{"compound": "Cs3NaAu2As2", "space_group": "Pm, No. 6", "method": "r2SCAN+rVV10 shifted to the HSE06 gap", "refractive index at 32° from [001] at a wavelength of 589 nm": 2.78, "RI at 589 nm (vibration direction 47° from a)": 3.76, "refractive index along the b axis at 589 nm": 4.20}
{"compound": "Ba2GeAs2", "space_group": "P21/c", "system": "holes", "method": "HSE06+SOC", "absolute Seebeck coefficient S(T = 300 K) at doping level N = 1e+18 cm⁻³ [μV K⁻¹]": 474, "absolute Seebeck coefficient S(T = 300 K) at doping level N = 1e+19 cm⁻³ [μV K⁻¹]": 282, "absolute Seebeck coefficient S(T = 300 K) at doping level N = 1e+20 cm⁻³ [μV K⁻¹]": 127, "absolute Seebeck coefficient S(T = 300 K) at doping level N = 1e+21 cm⁻³ [μV K⁻¹]": 56}
{"compound": "Nb2MoO8", "space_group": "P1, No. 1", "method": "r2SCAN", "maximum Pockels coefficient r_max [pm/V]": 7.78, "largest EO figure of merit n³r [pm/V]": 83.2, "highest n³r normalized by the relative permittivity in the field direction [pm/V]": 3.54}
{"compound": "CuSiAsS", "space_group": "R3m, No. 160", "system": "(11-20)-oriented surface, outermost layer CuSiAsS, subsurface CuSiAsS", "method": "r2SCAN", "outward relaxation of surface S atoms relative to the slab center [Å]": 0.34, "outward relaxation of surface Si atoms relative to the slab center [Å]": -0.56, "outward relaxation of surface Cu atoms relative to the slab center [Å]": -0.53, "outward relaxation of surface As atoms relative to the slab center [Å]": 0.15}